Simulation summary

Crystal & Symmetry & Functional & Result \\
\hline
SrCu2BSe4 & I-42m & r²SCAN & EFG tensor eigenvalue V_zz for Se -23.9 ×10²¹ V/m²; electric field gradient asymmetry η at the selenium nucleus 0.35 \\
LiAg2Cl4 & Imma & r²SCAN & EFG tensor eigenvalue V_zz for Li -0.071 ×10²¹ V/m²; electric field gradient asymmetry η at the lithium nucleus 0.14; absolute value of eQV_zz/h at the lithium nucleus 0.068 MHz; maximum lithium nuclear quadrupole resonance (NQR) frequency 0.034 MHz \\